r²SCAN gives As1 C2 In1 Ti4 [P-6m2] a permittivity at 633 nm (ε1) of 5.9 and a permittivity at 633 nm (ε2) of 20. r²SCAN predicts that Al2 Co1 Fe1 [I4/mmm] has a permittivity at 633 nm (ε1) of 0.94 and a permittivity at 633 nm (ε2) of 21. r²SCAN gives Al2 B1 Ni6 [Fm-3m] a permittivity at 633 nm (ε1) of -10 and a permittivity at 633 nm (ε2) of 17. r²SCAN+rVV10 predicts that As1 Ba1 Pd1 [P-6m2] has a permittivity at 633 nm (ε1) of 4.4 and a permittivity at 633 nm (ε2) of 14. r²SCAN gives Cu2 Zn9 Zr3 [Immm] a permittivity at 633 nm (ε1) of -2.4 and a permittivity at 633 nm (ε2) of 17. r²SCAN gives Cr1 H6 Mg2 [Fm-3m] a permittivity at 633 nm (ε1) of 2.0 and a permittivity at 633 nm (ε2) of 0.15. r²SCAN gives Ge2 La1 Pd5 Sr1 [P4/mmm] a permittivity at 633 nm (ε1) of -4.5 and a permittivity at 633 nm (ε2) of 14. r²SCAN gives TiNb2Au [P4mm] a permittivity at 633 nm (ε1) of -4.7 and a permittivity at 633 nm (ε2) of 24. r²SCAN predicts that Al1 Ca1 Sr2 [P4/mmm] has a permittivity at 633 nm (ε1) of -7.6 and a permittivity at 633 nm (ε2) of 5.3. r²SCAN predicts that B1 Ni4 Si1 [Pnma] has a permittivity at 633 nm (ε1) of 1.9 and a permittivity at 633 nm (ε2) of 18. r²SCAN gives Ti3 W1 [Cmcm] a permittivity at 633 nm (ε1) of -2.3 and a permittivity at 633 nm (ε2) of 15. r²SCAN predicts that Co1 Pd1 Sn1 Ti1 [I-4m2] has a permittivity at 633 nm (ε1) of 8.9 and a permittivity at 633 nm (ε2) of 20. r²SCAN predicts that CdSnGeAsP [P1] has a permittivity at 633 nm (ε1) of 19 and a permittivity at 633 nm (ε2) of 15. r²SCAN gives SrCaCuAs2 [Cmc21] a permittivity at 633 nm (ε1) of 5.0 and a permittivity at 633 nm (ε2) of 2.5. r²SCAN gives Ga5 Ir4 Ni1 [P4/mmm] a permittivity at 633 nm (ε1) of -0.48 and a permittivity at 633 nm (ε2) of 15. r²SCAN gives Sn6 Sr1 Y1 [P4/mmm] a permittivity at 633 nm (ε1) of -26 and a permittivity at 633 nm (ε2) of 21.